Calculated properties

TaNbC (Pca21); r²SCAN; magnetic moment per formula unit 0.00 μB
MnAl2Si (P63/mmc); r²SCAN; magnetic moment 0.00 μB/formula unit